Calculated properties

Formula	Symmetry	Case	Theory	Frequency ω at which the normalized cumulative κ<sub>L</sub> of 100 nm grains reaches 50% [cm^-1]	Frequency ω at which the normalized cumulative κ<sub>L</sub> of 100 nm grains reaches 90% [cm^-1]
rhombohedral GeP<sub>2</sub>Se<sub>6</sub>	#146	at 600 K	r²SCAN+rVV10	39	70
NaGdO2	I41/amd	at 300 K	DFT-r2SCAN	91	303
orthorhombic SrMn<sub>6</sub>O<sub>11</sub>	#36	at 600 K	r²SCAN+U	81	304
trigonal Ni<sub>3</sub>P<sub>2</sub>Se<sub>8</sub>	#164	at 600 K	r²SCAN+rVV10	30	116
monoclinic nickelous oxalate	#14	at 300 K	r²SCAN+U	106	225
SrNi2(PO4)2	P-1	at 300 K	r²SCAN+U	64	181
rhombohedral Sr<sub>2</sub>O(CN<sub>2</sub>)	#166	at 300 K	DFT-r2SCAN	82	174
Cs2Mn3Te4	Ibam	at 300 K	r²SCAN+rVV10	34	73